strontium cyanate (SrC2O2N2) [R3c], O_N, Wyck. 18b, frac. coords. 0.04 0.13 0.38; r²SCAN with HSE06 band edges; zero-phonon line energy E_ZPL for capture of a hole by the defect with charge -1: 3.80 eV; Franck–Condon shift for hole capture at charge -1: 2.50 eV; mean phonon energy of the q → q + 1 hole-capture transition with q = -1: 59 meV; lower limit on the Huang–Rhys factor for hole capture by a center of charge -1: 42.4; classical barrier for nonradiative hole capture in charge state -1: 0.17 eV; PL peak position for radiative hole capture by the -1 charge state: 1.31 eV
La3Y2TaN6 [C2/m]; r²SCAN; computed band gap: 0.00 eV
V5Ir [Cmmm], at 6 GPa; r²SCAN; electronic DOS in a window of about ±0.2 eV centered on the Fermi energy: 0.713 states/eV per atom
Rb2LiLa(BO3)2 [P2_1/c]; r²SCAN; bulk/shear modulus ratio: 2.26; longitudinal speed of sound: 4.77 km/s; shear-wave speed cs: 2.52 km/s; mean sound velocity vm: 2.81 km/s; T_Debye: 339 K; lower limit of lattice thermal conductivity: 0.90 W/mK
ordered ZnGeAs1.5P0.5 [C2], O_P; r²SCAN with HSE06 band edges; ZPL energy for electron capture by the 0 charge state: 0.78 eV; relaxation energy for electron capture in charge state 0: 0.32 eV; average phonon energy ⟨ħω⟩ for electron trapping at a defect of charge 0: 23 meV; HR factor S, lower limit (e⁻ capture, charge state 0): 14.0; classical barrier height Eb for radiationless electron capture at defect charge 0: 0.17 eV; peak emission energy Eem for electron capture at charge 0 (if radiative): 0.47 eV
LiMoP2O7 [P2_1]; r²SCAN+U (remark: without LO-TO splitting); top zone-centre optical mode: 1212 cm-1
LiSn4Se8 [F-43m]; r²SCAN+rVV10; formation energy per atom: -0.55 eV atom⁻¹
SrAgSn [Imm2]; r²SCAN; bulk modulus: 47 GPa
MgGeTeO6 [P-31c], Sb_Te; HSE06 (remark: further charges may be stable); acceptor ionization energy (0/-): 1.13 eV; (0/-) defect level below the bottom of the conduction band: 3.60 eV
Pt6Bi2As [C2/m]; r²SCAN; As 4s PDOS per atom integrated over occupied states: 1.6; DOS-weighted average of E − EF over occupied As 4s states: -12.39 eV; As 4p PDOS per atom integrated over occupied states: 3.4; DOS-weighted average of E − EF over occupied As 4p states: -5.42 eV
Pd2PtP [Pnma]; r²SCAN; interband part of Im ε(ω) at a photon energy of 3 eV: 13; interband part of Im ε(ω) at a photon energy of 5 eV: 6.9
Hf4AuIn [P4/mmm]; r²SCAN; minimum hafnium–gold bond distance d_min: 2.96 angstrom; first-neighbor distance r(Hf–Hf): 3.08 angstrom; first-neighbor distance r(In–In): 3.16 angstrom
junction between PbSnO3 and Na0.5K0.5TaO3, (001) orientation, at the in-plane lattice constant of PbSn0.25Ti0.75O3; a dielectric-dependent hybrid + SOC; valence band offset (first layer relative to the second layer): 0.606 eV; computed Eg(first layer): 3.204 eV; computed Eg(second layer): 3.901 eV
Ag2MnSnS4 [I-42m]; HSE06; computed band gap: 1.59 eV [observed: Ag2MnSnS4 (monoclinic): band gap = 2.0 eV]
Ag6Ga5 [C2/m]; r²SCAN; density of states at the Fermi energy: 0.29 per eV per atom
C2H6MgO6 [Pbca]; r²SCAN+rVV10; E_hull: 76 meV atom⁻¹; E_coh per atom: 4.54 eV atom⁻¹; density ρ: 1.92 g/cm³
MnPd5 [P-62m]; r²SCAN (remark: not the ground state); magnetic moment: 0.93 Bohr magnetons per atom
vanadium ditelluride (VTe2) [P-3m1], +3.6% [1-100]/[0001] shear strain; r²SCAN+SOC (remark: doubtful: the cells may be in different spin or electronic states, so their differences needn't come from the stated change); magnetic moment: 0.44 Bohr magnetons per atom
Na3Tl3FeBr8 [C2/m]; r²SCAN+U+rVV10; formation energy per atom: -1.23 eV atom⁻¹
tetragonal MgGeP2(110)/tetragonal AgGaSe2(110) stack; r²SCAN+rVV10 (remark: not checked against measurements); valence band offset (film relative to the substrate): -0.24 eV; conduction band offset (film relative to the substrate): 0.63 eV
La8Au2Zn [C2/m]; r²SCAN (remark: metallic, and in good metals electrons carry most of the heat); bulk/shear modulus ratio: 2.06; longitudinal speed of sound: 2.70 km/s; shear-wave speed cs: 1.47 km/s; mean sound velocity vm: 1.64 km/s; T_Debye: 155 K; lower limit of lattice thermal conductivity: 0.32 W/mK
P63/mmc BN(0001) on R-3m KErTe2(10-14); r²SCAN+rVV10; work of interfacial separation: 0.301 J m-2; shortest interatomic distance across the interface: 3.34 angstrom; interface dipole barrier: -0.311 eV
Sc4MgIr5 [P4/mmm]; r²SCAN; Fermi-level DOS projected onto Sc 3d orbitals (per eV per Sc atom): 0.16; Fermi-level DOS projected onto Ir 5d orbitals (per eV per Ir atom): 0.16
2H-YCuO2 [P63/mmc], (10-10) surface; r²SCAN; VBM depth below vacuum: 4.85 eV